Calculated properties

| Formula | Space group | Theory | Remark | Net magnetic moment [μB/formula unit] |
|---|---|---|---|---|
| Ca4HfTi3Si4O20 | P-1 | PBE0 | - | 0.00 |
| LiSrSb | Pnma | r2SCAN+rVV10 | - | 0.00 |
| Pt₂ThLu | C2/m, no. 12 | r2SCAN | - | 0.00 |
| Al₂RhMg₆ | P6̄2m, no. 189 | r2SCAN | - | 0.00 |
| Pb₄AuFr₃ | P4̄m2, no. 115 | r2SCAN+rVV10 | - | 0.00 |
| Mn₂BeMgTe₄ | R3m, no. 160 | HSE06 | not the ground state | 10.0 |
| Cr₆Ca₄O₁₃ | I4̄3m, no. 217 | PBE+U | another spin order may be lower | 18.01 |
| Ga₂In₃Co₂Hf₄ | C2/m, no. 12 | r2SCAN | - | 0.00 |
| WTaHfB₂ | P4₂/mnm, no. 136 | r2SCAN | - | 0.00 |
| In₂NiIr₂CrTi₂ | P4̄m2, no. 115 | PBEsol+SOC | another spin order may be lower | 1.17 |
| monocalcium ferrite | I4̄, no. 82 | r2SCAN+U | - | 0.00 |
| WLa₂NaO₆ | P2₁/c, no. 14 | r2SCAN+U | - | 0.00 |
| Fr2PuCl6 | P-3m1 | r2SCAN+rVV10 | - | 4.00 |
| NaTiSSe | Pmm2 | LDA | another spin order may be lower | 0.77 |
| MoTlCl6 | Fm-3m | r2SCAN | another spin order may be lower | 1.00 |
| TbSH | P4/nmm, no. 129 | PBEsol | another spin order may be lower | 6.00 |
| TiCo2Pd | P4/mmm | r2SCAN | - | 1.81 |
| MnTiHfCa₃O₉ | P3m1, no. 156 | DD-r2SCANH | another spin order may be lower | 3.0 |
| Al₆PtCo₃Ru₂ | P4/mmm, no. 123 | BLYP | - | 0.49 |
| ZnScN | Amm2 | r2SCAN | - | 0.00 |
| Ni₁₅Fe₄Ge | Cm, no. 8 | r2SCAN | - | 22.37 |
| CuNiCr₂ | P4/mmm, no. 123 | LDA | - | 0.00 |
| CoSc₂Mg₂ | I4/mmm, no. 139 | r2SCAN | other calculations of this phase find no net moment | 1.08 |
| Pt₃RhSb₄ | P3̄m1, no. 164 | r2SCAN | - | 0.00 |